First-principles data

| formula | symmetry | theory | result |
|---|---|---|---|
| Zn5Se4Te | I-4m2 | PET-OMat-S (machine-learned potential) | unit cell volume 495.5 Å³; number of formula units Z 2 |
| PbSnSe2 | Cm | vdW-DF3-opt2 | unit cell volume (8 atoms) 221.8 Å³ |
| zinc-blende SnGe | - | DFT (PBE) | unit cell volume (8 atoms) 240.2 Å³ |
| TaRhGa | P63/mmc | DFT (r2SCAN) | unit cell volume 90.36 Å³; number of atoms in the cell 6 |
| ScPtCuSn | F-43m | DFT (r2SCAN) | unit cell volume 272.4 Å³; number of formula units Z 4; volume per atom 17.03 Å³ |
| zinc-blende AlP | F-43m | DFT (r2SCAN) | unit cell volume (Z = 4) 164.4 Å³; volume per atom 20.56 Å³ |
| rock-salt BaS | Fm-3m | r2SCAN+D4 | unit cell volume 262.8 Å³; number of formula units Z 4 |
| Sn2ZrTiO6 | Amm2 | RPBE | unit cell volume 307.3 Å³; number of formula units Z 2; volume per atom 15.37 Å³ |
| C14H10N4O4 | P-1 | rVV10 | unit cell volume 325.3 Å³; number of atoms in the cell 32; volume per atom 10.16 Å³ |
| K2Ag4S3 | C2/m | DFT (PBEsol) | unit cell volume 793.5 Å³; number of formula units Z 4 |
| Pd2GaSb | Pmn21 | DFT (PBEsol) | unit cell volume (8 atoms) 139.4 Å³ |
| Cs2MnVS4 | Fddd | r2SCAN+rVV10 | unit cell volume (64 atoms) 1917 Å³ |